Calculated properties

r²SCAN run on Sc5TeSe5 (space group C2/m) finished: shortest Sc–Se bond length = 2.66 angstrom, shortest Sc–Te bond length = 2.77 angstrom